Simulation summary

r2SCAN+rVV10 run on Y4Ga2Te3 (space group P-3m1) finished: unit cell volume (Z = 1) = 235.4 Å³
r2SCAN+rVV10 run on Sr3Lu4O9 (space group R32) finished: volume of the unit cell (hexagonal axes, 48 atoms) = 727.7 Å³
rev-vdW-DF2 run on GeBi4Te7 (space group P-3m1) finished: volume of the conventional unit cell = 400.2 Å³, number of atoms in the cell = 12, volume per atom = 33.35 Å³
DFT (r2SCAN) run on CuRe2O8 (copper(II) perrhenate) (space group C2/m) finished: volume of the unit cell (Z = 2) = 346.3 Å³, volume per atom = 15.74 Å³
DFT-PBEsol run on CsAgF6 (space group R-3) finished: volume of the conventional unit cell (hexagonal axes, Z = 3) = 424.0 Å³
DFT-PBEsol run on CuInSeS (space group P1) finished: volume of the conventional unit cell (Z = 4) = 357.7 Å³
DFT (r2SCAN) run on MoNiAl (space group Imma) finished: conventional cell volume = 155.6 Å³, number of formula units Z = 4, volume per atom = 12.96 Å³
DFT-PBE run on Mo3PdPt2Si3 (space group P3m1) finished: cell volume = 158.4 Å³, number of atoms in the cell = 9, volume per atom = 17.60 Å³